According to r2SCAN with HSE06 band edges, magnesium on the titanium site in monoclinic MgTi₂O₂(PO₄)₂ in #14 has a unpaired electrons (charge +1) of 1, a unpaired electrons (charge 0) of 0.00, a unpaired electrons (charge -1) of 1 and a unpaired electrons (charge -2) of 0.00.
At the r2SCAN with HSE06 band edges level, tellurium on the oxygen site in tetragonal LaAgOTe in #129 (remark: further charges may be stable) shows a unpaired electrons (charge +1) of 1, a unpaired electrons (charge 0) of 0.00 and a unpaired electrons (charge -2) of 0.00.
According to r2SCAN with HSE06 band edges, a native scandium interstitial in orthorhombic Sc₂SeS₂ in #71 (remark: further charges may be stable) has a unpaired electrons (charge +3) of 0.00, a unpaired electrons (charge +2) of 1 and a unpaired electrons (charge +1) of 2.
According to r2SCAN with HSE06 band edges, titanium-site gallium in orthorhombic K₂TiO₃ in #63 has a unpaired electrons (charge +1) of 0.00, a unpaired electrons (charge 0) of 1 and a unpaired electrons (charge -1) of 0.00.
At the r2SCAN with HSE06 band edges level, magnesium-site copper in cubic Mg₃N₂ in #206 (remark: further charges may be stable) shows a unpaired electrons (charge +1) of 2, a unpaired electrons (charge 0) of 1 and a unpaired electrons (charge -1) of 0.00.
According to r2SCAN with HSE06 band edges, Cl on O's site in Ba2Ti4O9F2 in C2/m (site 2a at 0 0 0) (remark: further charges may be stable) has a unpaired electrons (charge +1) of 0.00 and a unpaired electrons (charge 0) of 1.
According to r2SCAN with HSE06 band edges, a native actinium interstitial in tetragonal AcSF in #129 (remark: further charges may be stable) has a unpaired electrons (charge +3) of 0.00 and a unpaired electrons (charge +2) of 1.
At the r2SCAN with HSE06 band edges level, arsenic-site silicon in trigonal CaAs₂O₆ in #162 (remark: further charges may be stable) shows a unpaired electrons (charge 0) of 1 and a unpaired electrons (charge -1) of 0.00.
According to r2SCAN with HSE06 band edges, strontium-site lanthanum in orthorhombic Sr₂ZrO₄ in #55 (remark: further charges may be stable) has a unpaired electrons (charge +1) of 0.00 and a unpaired electrons (charge 0) of 1.
At the r2SCAN with HSE06 band edges level, oxygen-site nitrogen in tetragonal Zr₃SiO₈ in #121 (site 8i at 0.2 0.2 0.42) shows a unpaired electrons (charge +3) of 0.00, a unpaired electrons (charge +2) of 1, a unpaired electrons (charge +1) of 0.00, a unpaired electrons (charge 0) of 1 and a unpaired electrons (charge -1) of 0.00.
According to r2SCAN+rVV10 with HSE06 band edges, molybdenum-site niobium in MoO₃-II has a unpaired electrons (charge +2) of 1, a unpaired electrons (charge +1) of 0.00 and a unpaired electrons (charge -1) of 0.00.
According to r2SCAN with HSE06 band edges, zinc on the tungsten site in hexagonal ZnWN₂ in #194 has a unpaired electrons (charge -1) of 3 and a unpaired electrons (charge -2) of 2.
According to r2SCAN+rVV10 with HSE06 band edges, phosphorus-site selenium in hexagonal ordered Sr₀.₅Ca₀.₅P in #189 (site 4h at 1/3 2/3 0.31) has a unpaired electrons (charge +1) of 0.00, a unpaired electrons (charge 0) of 1 and a unpaired electrons (charge -1) of 0.00.
According to r2SCAN with HSE06 band edges, N on O's site in SrY2O4 in Fd-3m has a unpaired electrons (charge +2) of 1, a unpaired electrons (charge +1) of 2, a unpaired electrons (charge 0) of 1 and a unpaired electrons (charge -1) of 0.00.
According to r2SCAN with HSE06 band edges, oxygen-site chlorine in orthorhombic Lu₂ZrO₅ in #63 (site 8f at 0 0.05 0.62) has a unpaired electrons (charge +1) of 0.00, a unpaired electrons (charge 0) of 1 and a unpaired electrons (charge -1) of 0.00.
At the r2SCAN+rVV10 with HSE06 band edges level, a vacant platinum site in orthorhombic Rb₂Pt₃S₄ in #69 (site 8e at 0.25 0.25 0) (remark: further charges may be stable) shows a unpaired electrons (charge +1) of 1, a unpaired electrons (charge 0) of 2, a unpaired electrons (charge -1) of 1 and a unpaired electrons (charge -2) of 0.00.